Simulation summary

Crystal, Symmetry, Method, Result
rhombohedral La-Ir-Ga compound La2Ir3Ga, "R-3m, rhombohedral", DFT (r2SCAN), nearest neighbours (Ir–Ga) 2.62 Å; nearest neighbours (La–Ir) 3.00 Å
monoclinic Fe2Sc2Si2C, "C2/m, monoclinic", DFT (r2SCAN), nearest neighbours (Fe–C) 1.74 Å; nearest neighbours (Fe–Si) 2.22 Å; nearest neighbours (Sc–C) 2.43 Å
triclinic C7H12N2O3, "P-1, triclinic", r²SCAN+rVV10, nearest neighbours (H–O) 1.01 Å; nearest neighbours (C–H) 1.08 Å; nearest neighbours (C–O) 1.25 Å; nearest neighbours (C–N) 1.33 Å
TiV4Al5, P4/mmm, DFT (r2SCAN), nearest neighbours (Al–Al) 2.71 Å; nearest neighbours (Ti–Ti) 2.71 Å; nearest neighbours (V–V) 2.71 Å
trigonal Ca3SeS2, "P-3m1, trigonal", DFT (r2SCAN), nearest neighbours (Ca–S) 2.86 Å; nearest neighbours (Ca–Se) 2.93 Å
trigonal lithium lead plutonium bromide LiPbPuBr6, "P-31c, trigonal", r²SCAN+U, nearest neighbours (Li–Br) 2.77 Å; nearest neighbours (Pu–Br) 2.89 Å; nearest neighbours (Pb–Br) 3.05 Å
monoclinic potassium plutonium fluoride K4PuF10, "C2/m, monoclinic", r²SCAN+U, nearest neighbours (F–F) 2.00 Å; nearest neighbours (Pu–F) 2.17 Å; nearest neighbours (K–F) 2.59 Å
URhGa5, P4/mmm, DFT (r2SCAN), nearest neighbours (Rh–Ga) 2.53 Å; nearest neighbours (Ga–Ga) 2.69 Å; nearest neighbours (U–Ga) 3.00 Å
rhombohedral cesium lanthanum bismuth sulfide Cs4La3BiS8, "R-3m, rhombohedral", r²SCAN+rVV10, nearest neighbours (Bi–S) 2.88 Å; nearest neighbours (La–S) 2.90 Å; nearest neighbours (Cs–S) 3.50 Å
cubic manganese aluminum carbide Mn22AlC6, "Fm-3m, cubic", DFT (r2SCAN), nearest neighbours (Mn–C) 2.06 Å; nearest neighbours (Mn–Mn) 2.43 Å; nearest neighbours (Mn–Al) 2.57 Å
Sr4SeS3, P4/mmm, r²SCAN+rVV10, nearest neighbours (Sr–S) 2.98 Å; nearest neighbours (Sr–Se) 3.04 Å
CaNiSn, P21/c, DFT (r2SCAN), nearest neighbours (Ni–Sn) 2.46 Å; nearest neighbours (Ca–Ni) 2.83 Å
trigonal sodium lithium niobium oxide NaLiNb2O4, "P-3m1, trigonal", DFT (r2SCAN), nearest neighbours (Li–O) 2.12 Å; nearest neighbours (Nb–O) 2.14 Å; nearest neighbours (Na–O) 2.31 Å
trigonal potassium thorium uranium oxide K3ThU2O9, "P3m1, trigonal", r²SCAN+U, nearest neighbours (U–O) 2.06 Å; nearest neighbours (Th–O) 2.27 Å; nearest neighbours (K–O) 3.05 Å
monoclinic silver chromium uranium selenide Ag2Cr2USe6, "C2/m, monoclinic", DFT (r2SCAN), nearest neighbours (Cr–Se) 2.56 Å; nearest neighbours (Ag–Se) 2.70 Å; nearest neighbours (U–Se) 2.82 Å
monoclinic Sr-Ca compound Sr2Ca, "Cm, monoclinic", DFT (r2SCAN), nearest neighbours (Ca–Ca) 4.06 Å; nearest neighbours (Sr–Ca) 4.11 Å; nearest neighbours (Sr–Sr) 4.15 Å
tetragonal Rh-Au-Zn compound RhAu2Zn3, "P4/mmm, tetragonal", DFT (r2SCAN), nearest neighbours (Rh–Zn) 2.58 Å; nearest neighbours (Au–Zn) 2.74 Å
tetragonal zirconium nickel arsenide ZrNiAs2, "P4/nmm, tetragonal", DFT (r2SCAN), nearest neighbours (Ni–As) 2.37 Å; nearest neighbours (As–As) 2.69 Å; nearest neighbours (Zr–As) 2.85 Å
tetragonal SiS2, I-42d, DFT (r2SCAN), nearest neighbours (Si–S) 2.14 Å
BaRh3Si2, Imma, DFT (r2SCAN), nearest neighbours (Rh–Si) 2.42 Å; nearest neighbours (Ba–Rh) 3.23 Å
cubic Rh-Ni-Ga compound Rh2NiGa, "Fm-3m, cubic", DFT (r2SCAN), nearest neighbours (Rh–Ga) 2.56 Å; nearest neighbours (Rh–Ni) 2.56 Å
orthorhombic Zr-Zn-Ga compound Zr2ZnGa2, "Fdd2, orthorhombic", DFT (r2SCAN), nearest neighbours (Zn–Ga) 2.51 Å; nearest neighbours (Zr–Ga) 2.84 Å
hexagonal Ta-Ru-Ga compound TaRuGa, "P-62m, hexagonal", DFT (r2SCAN), nearest neighbours (Ru–Ga) 2.57 Å; nearest neighbours (Ta–Ru) 2.72 Å
Pd5InS, P4/mmm, DFT (r2SCAN), nearest neighbours (Pd–S) 2.47 Å; nearest neighbours (Pd–In) 2.83 Å
monoclinic silver mercury ruthenium fluoride Ag2HgRuF8, "P2/m, monoclinic", DFT (r2SCAN), nearest neighbours (Ru–F) 1.89 Å; nearest neighbours (Hg–F) 2.05 Å; nearest neighbours (Ag–F) 2.39 Å
Y2PdCu, P4/mmm, DFT (r2SCAN), nearest neighbours (Y–Cu) 3.01 Å; nearest neighbours (Y–Pd) 3.02 Å
LaNiP, P-6m2, DFT (r2SCAN), nearest neighbours (Ni–P) 2.32 Å; nearest neighbours (La–Ni) 3.10 Å
Tl8HgO4, C2/m, r²SCAN+rVV10, nearest neighbours (Tl–O) 2.48 Å; nearest neighbours (Tl–Hg) 3.24 Å
monoclinic Nb4Ti2C3As3, "C2/c, monoclinic", DFT (r2SCAN), nearest neighbours (Ti–C) 2.18 Å; nearest neighbours (Nb–C) 2.21 Å; nearest neighbours (Ti–As) 2.60 Å
orthorhombic rubidium silver bismuth antimonide Rb4Ag2BiSb, "Amm2, orthorhombic", r²SCAN+rVV10, nearest neighbours (Ag–Sb) 2.70 Å; nearest neighbours (Ag–Bi) 2.77 Å; nearest neighbours (Rb–Rb) 3.69 Å; nearest neighbours (Rb–Sb) 3.72 Å
cubic MnCs4Ge3Br12, "Im-3m, cubic", r²SCAN+U+rVV10, nearest neighbours (Mn–Br) 2.68 Å; nearest neighbours (Ge–Br) 2.73 Å; nearest neighbours (Cs–Br) 3.87 Å
hexagonal Ca-Pd-Ga compound CaPd3Ga2, "P6/mmm, hexagonal", DFT (r2SCAN), nearest neighbours (Pd–Ga) 2.54 Å; nearest neighbours (Ca–Ga) 3.23 Å